Within r2SCAN with HSE06 band edges, a H interstitial defect in Cu₂HfTe₃ (space group C2/m, no. 12) (under the most favorable growth conditions for the defect) is found to have a formation energy with Fermi level in mid gap of 1.62 eV.
Hf3Mo2Ge3 (space group P63/mcm) was studied in DFT (r2SCAN), where its mean energy of a set of vacancies equals 1.67 eV.
Within r2SCAN+rVV10 with HSE06 band edges, F-43m InAs(110) on I-42d CuAlS2(110) is found to have a valence offset (film less substrate) of 0.599 eV and a conduction offset (film less substrate) of -2.25 eV.
Within r2SCAN+rVV10, a neutral Te vacancy in ordered Mg₀.₂₅Hg₀.₅Cd₀.₂₅Te (space group I-42m, no. 121) (under tellurium-rich conditions) is found to have a change of net moment of 0.0 μB.
Na₃Bi₂MnSe₆ (space group P-1, no. 2) was studied in r2SCAN+rVV10 shifted to the HSE06 gap, where its calculated onset above band gap equals 0.23 eV, its direct absorption at 589 nm equals 7.8 per μm and its efficiency of an ideal solar cell 0.5 μm thick by direct absorption equals 5.9 %.
a (100)-oriented Fe₂Pd₈Al surface (space group C2/m, no. 12) (13.2-Å-thick slab) was studied in DFT (r2SCAN), where its mean distance to the nearest neighbour equals 2.563 Å, its distance between the film's outermost nuclei equals 11.83 Å and its shortest distance between two atoms equals 2.459 Å.
Cs₃OCl (space group Pnma, no. 62) was studied in r2SCAN+rVV10, where its shear modulus equals 7.8 GPa, its Young's modulus equals 20.6 GPa, its Poisson ratio equals 0.32, its density equals 4.50 g/cm³, its hydrostatic bulk modulus equals 19.2 GPa and its universal anisotropy index equals 0.57.
FePt2TaO8 (space group Immm) was studied in r2SCAN+U, where its bulk modulus equals 246 GPa.